Computed values

Within PET-OMat-S (machine-learned potential), ZrHf2Mo (space group P4/mmm) is found to have a shear modulus (Hill average) of 15.49 GPa, a Young's modulus (Hill average) of 44.16 GPa, an elastic constant C11 of 168.4 GPa, an elastic constant C12 of 78.20 GPa, an elastic constant C13 of 73.89 GPa and an elastic constant C33 of 120.1 GPa.
Within GGA-PBEsol, Sc4Pt4Bi3Sb (space group P-43m) is found to have a shear modulus (Hill average) of 49.51 GPa, a Young's modulus (Hill average) of 129.8 GPa, a highest zone-centre vibration of the computed cell of 238.0 cm⁻¹, an energy of mixing from ScPtSb and ScPtBi in the F-43m structure of 1.102 meV/atom, a Poisson's ratio (Hill average) of 0.310 and a longitudinal speed of sound in a polycrystal of 4.092 km/s.